Task: estimate the r2SCAN result for LuCdSn (I4/mmm).
Answer: electrons per atom (filled shells, Lu 5d) 2.4, band centre from the Fermi level (filled shells, Lu 5d) -2.22 eV, electrons per atom (filled shells, Lu 4f) 14, band centre from the Fermi level (filled shells, Lu 4f) -5.38 eV, electrons per atom (filled shells, Cd 4d) 9.9 and band centre from the Fermi level (filled shells, Cd 4d) -9.38 eV